DFT results

With r2SCAN, with faces that a learned potential relaxed and DFT didn't, we obtain for Rb2BaSc9Hf6N18 (P-31m, no. 162) a formation energy of a 5 nm particle, from slabs that a learned potential relaxed and DFT didn't of -1.776 eV per atom.